Computed values

Within DFT (r2SCAN), ZnTi₅Nb₆O₂₆ (space group No. 10) is found to have a volume per atom of 13 A^3/atom. (O2)Zn2F5 (space group Cmmm) was studied in DFT (r2SCAN), where its C11 equals 126 GPa, its C12 equals 74.3 GPa, its C13 equals 62.2 GPa, its C22 equals 145 GPa, its C23 equals 48.1 GPa and its C33 equals 136 GPa. Within DFT (r2SCAN), Hf₅VSi₄ (space group No. 83) is found to have a magnitude of the V spin magnetic moment with spin-orbit coupling of 1.44 Bohr magnetons. Cu₃In₃Ta₂S₈ (space group No. 5) was studied in DFT (r2SCAN), where its occupation n_3d per Cu atom equals 9.6, its Cu 3d-band center vs. VBM (occupied states) equals -2.05 eV, its occupation n_5s per In atom equals 1.9, its In 5s-band center vs. VBM (occupied states) equals -2.83 eV, its occupation n_5p per In atom equals 0.9 and its occupation n_5d per Ta atom equals 3.8. Within hybrid DFT (HSE06), the Mg_In defect in In₆TeO₁₂ (space group No. 148) is found to have a charge-state transition level (2+/+) referenced to the VBM of 0.73 eV, a charge-state transition level (2+/+) under the CBM of 2.14 eV, a charge-state transition level (+/-) referenced to the VBM of 1.01 eV and a charge-state transition level (+/-) under the CBM of 1.86 eV. Within DFT (PBEsol), Y₄SnWS₂ (space group No. 10) (remark: doubtful: it relaxed to a cell whose proportions differ from the given one's by over 8%) is found to have a lowest optical phonon frequency at Γ (imaginary shown as negative) of -80.06 1/cm. Within DFT (r2SCAN), Fr₂Ba₂(CO₃)₃ (space group No. 199) is found to have an energy above the convex hull of 0.0 meV/atom, a calculated density of 5.23 g/cm^3 and a formation energy with SOC of -2.214 eV per atom. glassy Nb₁₅.₄Zr₁₅.₄O₆₉.₂ was studied in r2SCAN with HSE06's shift (remark: a learned potential made the glass), where its calculated optical band gap Eg from the Tauc plot equals 4.345 eV and its optical constant n at 633 nm equals 2.200.